Computed values

Compound; Space group; Functional; Result
Ta6Mo; R-3m, no. 166; DFT-r2SCAN; "per-atom electron population of the occupied Ta(5d) states 4.0; occupied Ta 5d band center relative to the Fermi level -1.80 eV; per-atom electron population of the occupied Mo(4d) states 5.3; occupied Mo 4d band center relative to the Fermi level -1.89 eV"
C15H12BrFN2O4; P1, no. 1; r2SCAN+rVV10; "per-atom electron population of the occupied C(2p) states 2.8; band center ε_2p − E_VBM of occupied C states -4.37 eV; per-atom electron population of the occupied H(1s) states 0.7; band center ε_1s − E_VBM of occupied H states -5.30 eV; per-atom electron population of the occupied O(2p) states 4.3; band center ε_2p − E_VBM of occupied O states -3.58 eV"
NH4PO2N2H4; P21/c, no. 14; r2SCAN+rVV10; "per-atom electron population of the occupied P(3p) states 1.2; band center ε_3p − E_VBM of occupied P states -5.39 eV; per-atom electron population of the occupied O(2p) states 5.0; band center ε_2p − E_VBM of occupied O states -2.40 eV; per-atom electron population of the occupied N(2p) states 4.4; band center ε_2p − E_VBM of occupied N states -4.97 eV"
ZrIrPtIn; I-4m2, no. 119; DFT-r2SCAN; "per-atom electron population of the occupied Zr(4d) states 3.0; occupied Zr 4d band center relative to the Fermi level -3.45 eV; per-atom electron population of the occupied Ir(5d) states 8.0; occupied Ir 5d band center relative to the Fermi level -3.13 eV; per-atom electron population of the occupied Pt(5d) states 8.9; occupied Pt 5d band center relative to the Fermi level -4.22 eV"
C10H8Cl2MnN2; Pban, no. 50; r2SCAN+rVV10; "per-atom electron population of the occupied C(2p) states 2.6; band center ε_2p − E_VBM of occupied C states -5.84 eV; per-atom electron population of the occupied Cl(3p) states 5.7; band center ε_3p − E_VBM of occupied Cl states -3.03 eV"
Zr4Ru2Rh; R-3m, no. 166; DFT-r2SCAN; "per-atom electron population of the occupied Zr(4d) states 2.9; occupied Zr 4d band center relative to the Fermi level -2.44 eV; per-atom electron population of the occupied Ru(4d) states 7.4; occupied Ru 4d band center relative to the Fermi level -2.65 eV; per-atom electron population of the occupied Rh(4d) states 8.3; occupied Rh 4d band center relative to the Fermi level -3.23 eV"
TiNb2AlB8; P6/mmm; DFT-r2SCAN; "per-atom electron population of the occupied B(2p) states 2.6; occupied B 2p band center relative to the Fermi level -5.86 eV"
Sr2Ni3RhSn4; P-4m2, no. 115; DFT-r2SCAN; "per-atom electron population of the occupied Ni(3d) states 9.0; occupied Ni 3d band center relative to the Fermi level -1.66 eV; per-atom electron population of the occupied Rh(4d) states 8.6; occupied Rh 4d band center relative to the Fermi level -2.39 eV; per-atom electron population of the occupied Sn(5s) states 1.5; occupied Sn 5s band center relative to the Fermi level -7.61 eV"